First-principles data

We ran DFT-LDA on InGe₂Te₃ [P3̄m1] and found that its volume of the unit cell (Z = 1) is 159.4 Å³. We ran r2SCAN meta-GGA on Sr₄As₂O [I4/mmm] and found that its volume of the unit cell (Z = 2) is 384.4 Å³. When CsRbNa₂Ti₂O₆ [Amm2] is calculated with MACE-MPA-0 (machine-learned potential), the volume of the unit cell is 385.3 Å³ and the number of formula units Z is 2. When delafossite CuScO₂ [R3̄m] is calculated with DFT (PBEsol), the volume of the unit cell (hexagonal axes, 12 atoms) is 151.3 Å³. We ran DFT (PBE) on NaCl-type BaS and found that its volume of the unit cell (8 atoms) is 267.5 Å³. When Zr₂Sn [Pnma] is calculated with OFR2, the volume of the unit cell is 262.5 Å³, the number of atoms in the cell is 12 and the volume per atom is 21.88 Å³. We ran PBE0 on Ba₃₁O₃₀(OH)Br [P1] and found that its volume of the unit cell is 1371 Å³, its number of formula units Z is 1 and its volume per atom is 21.42 Å³. When AgCu₂In₅ [Cm] is calculated with DFT (PBEsol), the volume of the unit cell is 318.9 Å³ and the number of atoms in the cell is 16. When Al₂C [P3̄m1] is calculated with r2SCAN meta-GGA, the volume of the unit cell is 36.73 Å³, the number of atoms in the cell is 3 and the volume per atom is 12.24 Å³. We ran PET-OMat-S (machine-learned potential) on Sb₄GaVO₁₀ [Cm] and found that its volume of the unit cell (32 atoms) is 494.7 Å³. We ran rev-vdW-DF2 on WSbI [P6̄m2] and found that its volume of the unit cell (Z = 2) is 144.7 Å³. We ran HSE06 hybrid DFT on NbMoRuPt [Ama2] and found that its volume of the unit cell is 245.5 Å³, its number of atoms in the cell is 16 and its volume per atom is 15.34 Å³. We ran r2SCAN meta-GGA on ScNi₂B₂C [I4/mmm] and found that its volume of the unit cell (12 atoms) is 120.0 Å³. We ran CHGNet 0.3.0 (machine-learned potential) on GeSi₂N₄ [P2₁/m] and found that its volume of the unit cell is 158.7 Å³ and its number of atoms in the cell is 14. When ordered CdS₀.₄Se₀.₆ [I4̄m2] is calculated with r2SCAN+D3(BJ), the volume of the unit cell (20 atoms) is 539.6 Å³ and the volume per atom is 26.98 Å³. We ran DFT (PBEsol) on BaCaZn₂Bi₄ [Imma] and found that its volume of the unit cell is 903.9 Å³ and its number of formula units Z is 4.